sodium tantalum niobium oxide Na2TaNbO6 (#148) by PET-OMat-S (machine-learned potential) -> cell volume V (hexagonal axes, 30 atoms) 369.2 Å³, volume per atom 12.31 Å³
Nb-Mo-Co compound Nb3Mo2Co (#123) by PBEsol -> cell volume V (Z = 1) 93.18 Å³
SrIBr (Pbcm) by r²SCAN+rVV10 -> cell volume V (12 atoms) 426.8 Å³
gold cadmium silicide AuCdSi8 (#65) by PBEsol -> cell volume V 359.3 Å³, number of atoms in the cell 20
cesium tetrabromopalladate (Cs2PdBr4) (#123) by r²SCAN+rVV10 -> cell volume V (7 atoms) 285.0 Å³
Eu-Mg compound EuMg5 (#191) by LDA+U -> cell volume V 154.2 Å³, number of atoms in the cell 6
CdZnSeS (R3m) by Stillinger-Weber (force field) -> cell volume V (hexagonal axes) 283.2 Å³, number of formula units Z 3
InAsTe3 (#11) by rev-vdW-DF2 -> cell volume V (10 atoms) 299.8 Å³
barium platinum germanide BaPt3Ge2 (#12) by r2SCAN -> cell volume V (Z = 6) 702.4 Å³
copper hafnium antimonide CuHf2Sb3 (#115) by PBEsol -> cell volume V (6 atoms) 126.4 Å³
vanadium rhenium oxide V6ReO12 (#148) by PBE+U -> cell volume V (hexagonal axes) 609.3 Å³, number of formula units Z 3
MnFeAlS4 (P4122) by r2SCAN -> cell volume V (Z = 4) 517.4 Å³, volume per atom 18.48 Å³
iron gallium germanide FeGa2Ge (#136) by r2SCAN -> cell volume V 252.8 Å³, number of atoms in the cell 16
SbVO4 (#109) by PBE+U -> cell volume V (24 atoms) 277.0 Å³
HoScBr2Cl4 (#22) by r²SCAN+rVV10 -> cell volume V 1910 Å³, number of atoms in the cell 64, volume per atom 29.85 Å³
BaIn2SiSe2S4 (#144) by HSE06+D3 -> cell volume V 751.8 Å³, number of formula units Z 3
titanium chromium carbide Ti15CrC13 (#160) by PBEsol -> cell volume V (hexagonal axes) 938.7 Å³, number of atoms in the cell 87
pyrite-type nickel diselenide by B3LYP -> cell volume V (12 atoms) 239.9 Å³
BaRh2GeSi (#107) by r2SCAN -> cell volume V 210.0 Å³, number of formula units Z 2, volume per atom 21.00 Å³
InGa5As5Sb (#156) by SevenNet-l3i5 (machine-learned potential) -> cell volume V (12 atoms) 309.1 Å³
cesium hexafluoroniobate(V) (CsNbF6) (#166) by PBE -> cell volume V (hexagonal axes, 24 atoms) 497.8 Å³
W2Mo2SeS7 (P1) by PET-OMat-S+D3(BJ) (machine-learned potential) -> cell volume V (12 atoms) 214.5 Å³, volume per atom 17.88 Å³
USi2 (I41/amd) by MACE-MPA-0 (machine-learned potential) -> cell volume V 215.2 Å³, number of formula units Z 4
In3Al2P3As2 (#44) by PBEsol+D3(BJ) -> cell volume V (20 atoms) 481.2 Å³
barium lutetium oxide BaLu2O2 (#139) by r2SCAN -> cell volume V 273.2 Å³, number of atoms in the cell 10
yttrium gallium oxide Y4Ga2O (#139) by PBEsol -> cell volume V 312.5 Å³, number of atoms in the cell 14, volume per atom 22.32 Å³
CsMn2P2 (I4/mmm) by PET-OMat-S (machine-learned potential) -> cell volume V (Z = 2) 217.0 Å³
Zr-Sc-Zn compound ZrScZn4 (#186) by r²SCAN+SOC -> cell volume V 197.6 Å³, number of atoms in the cell 12, volume per atom 16.47 Å³
lanthanum copper germanide LaCuGe (#187) by optPBE-vdW -> cell volume V (3 atoms) 67.44 Å³
magnesium rhenium oxide MgReO3 (#2) by HSE06 -> cell volume V 105.5 Å³, number of formula units Z 2
SrPtGe2 (R-3m) by PBEsol -> cell volume V (hexagonal axes, 12 atoms) 255.5 Å³
NiRu2Ir2 (C2/c) by r2SCAN -> cell volume V 265.6 Å³, number of formula units Z 4